1. Pd₂MgCaO₆ (Amm2, orthorhombic): SevenNet-l3i5+D3(BJ) (machine-learned potential) volume of the conventional unit cell 217.3 Å³, number of formula units Z 2, volume per atom 10.86 Å³
2. Ti3Pt2NiSi3 (Imm2): HSE06 conventional cell volume (Z = 2) 284.4 Å³, volume per atom 15.80 Å³
3. TcTi₆Zr₂ (P3̄1m, trigonal): r2SCAN volume of the unit cell 164.6 Å³, number of atoms in the cell 9, volume per atom 18.29 Å³
4. Mo₃TaTi₂ (P3m1, trigonal): r2SCAN cell volume V (Z = 1) 97.19 Å³, volume per atom 16.20 Å³
5. RuMnSrP₂ (I4̄m2, tetragonal): r2SCAN (remark: not the ground state; doubtful: it relaxed to a cell whose proportions differ from the given one's by over 8%) cell volume 182.9 Å³, number of atoms in the cell 10
6. Ni₂PdCo₃ (Amm2, orthorhombic): PBEsol unit cell volume 134.6 Å³, number of atoms in the cell 12, volume per atom 11.22 Å³
7. zinc-blende InN: WC unit cell volume 127.1 Å³, number of atoms in the cell 8, volume per atom 15.89 Å³
8. BiCuF₄ (Cmmm, orthorhombic): r2SCAN cell volume 183.1 Å³, number of atoms in the cell 12, volume per atom 15.26 Å³